Computed values

Compound, Symmetry, Theory, Barrier to sliding [meV/Å²], "Barrier to sliding, at the harder gap if there are two [meV/Å²]"
AlAsO₃, R3̄, r2SCAN+rVV10, 2.29, 2.29